Formula & Space group & Method & Result \\
\hline
Li$_{2}$MnCl$_{4}$ & I$\bar{4}$2m, No. 121 & GGA-PBEsol & conventional cell volume 327.1 Å³; number of formula units Z 2 \\
KAlSi & P6$_{3}$/mmc, No. 194 & GGA-PBEsol & unit-cell volume 166.9 Å³; number of formula units Z 2 \\
3R-MoSe$_{2}$ & R3m, No. 160 & optB88-vdW & volume of the unit cell (hexagonal axes, Z = 3) 192.3 Å³ \\
Mo$_{2}$C & Pnnm, No. 58 & PET-OMat-S (machine-learned potential) & cell volume 74.77 Å³; number of formula units Z 2 \\
M'-YTaO$_{4}$ & - & MACE-MPA-0 (machine-learned potential) & conventional cell volume 152.8 Å³; number of formula units Z 2 \\
Bi$_{2}$RuAlO$_{6}$ & R$\bar{3}$, No. 148 & MACE-MPA-0 (machine-learned potential) & unit cell volume (hexagonal axes, 30 atoms) 362.0 Å³ \\
YIrGe$_{2}$ & Cmcm, No. 63 & HSEsol & unit cell volume (16 atoms) 302.2 Å³; volume per atom 18.89 Å³ \\
BaCaF$_{2}$Br$_{2}$ & R3m, No. 160 & PBE+D3 & volume of the conventional unit cell (hexagonal axes) 460.4 Å³; number of formula units Z 3 \\
SrRhGa$_{3}$ & I4mm, No. 107 & PET-MAD-S 1.6 (machine-learned potential) & unit cell volume (Z = 2) 202.3 Å³ \\
GdAgTi$_{2}$O$_{6}$ & Pmn2$_{1}$, No. 31 & r²SCAN & unit cell volume 227.6 Å³; number of atoms in the cell 20; volume per atom 11.38 Å³ \\
Mn$_{2}$Ni$_{6}$GaGe & R$\bar{3}$m, No. 166 & revTPSS & unit cell volume (hexagonal axes, Z = 6) 663.6 Å³ \\
Sc$_{2}$RuAu & Fm$\bar{3}$m, No. 225 & r²SCAN & volume of the conventional unit cell 283.0 Å³; number of formula units Z 4 \\
HoPO$_{4}$ & I4$_{1}$/amd, No. 141 & r2SCAN0 & unit cell volume 278.4 Å³; number of formula units Z 4; volume per atom 11.60 Å³ \\
FePd$_{9}$ & P$\bar{6}$m2, No. 187 & EAM (force field) & cell volume 145.3 Å³; number of atoms in the cell 10; volume per atom 14.53 Å³ \\
Nb$_{2}$W$_{3}$C$_{2}$N$_{3}$ & P3m1, No. 156 & PET-OMAD-S (machine-learned potential) & unit cell volume 104.6 Å³; number of formula units Z 1; volume per atom 10.46 Å³ \\
Ti$_{3}$Nb$_{2}$Ge$_{3}$ & P6$_{3}$/mcm, No. 193 & r²SCAN & conventional cell volume (16 atoms) 268.0 Å³; volume per atom 16.75 Å³ \\
NaH$_{2}$F$_{3}$ & P$\bar{1}$, No. 2 & r2SCAN+rVV10 & cell volume V (12 atoms) 119.0 Å³ \\
Na$_{2}$PtC$_{2}$ & P$\bar{3}$m1, No. 164 & GGA-PBE & volume of the conventional unit cell 94.00 Å³; number of atoms in the cell 5 \\
Sr$_{2}$RuNbO$_{6}$ & P4/mmm, No. 123 & r²SCAN & cell volume 127.0 Å³; number of formula units Z 1 \\
Sc2AgGa & P4/mmm & PET-OMAD-S (machine-learned potential) & volume of the conventional unit cell (4 atoms) 75.37 Å³ \\
SnW4S3Se7 & P3m1 & vdW-DF-cx & conventional cell volume 303.3 Å³; number of atoms in the cell 15 \\
Ca$_{3}$Fe$_{2}$Si$_{3}$O$_{12}$ & Ia$\bar{3}$d, No. 230 & r2SCANh & cell volume (Z = 8) 1744 Å³ \\
K$_{6}$Fe$_{2}$O$_{5}$ & Cm, No. 8 & GGA-PBEsol & unit cell volume 499.6 Å³; number of formula units Z 2 \\
Mo2BC & Cmcm & r²SCAN & volume of the unit cell 165.3 Å³; number of formula units Z 4 \\